Simulation summary

At the r2SCAN+rVV10 level, monoclinic AgMg<sub>2</sub>InSe<sub>4</sub> in Cm, monoclinic shows a constant-volume heat capacity at 50 K of 75.2 J/(mol K), a constant-volume heat capacity at 100 K of 132.0 J/(mol K), a constant-volume heat capacity at 200 K of 175.2 J/(mol K), a constant-volume heat capacity at 298 K of 188.0 J/(mol K), a constant-volume heat capacity at 600 K of 196.8 J/(mol K) and a constant-volume heat capacity at 1000 K of 198.4 J/(mol K).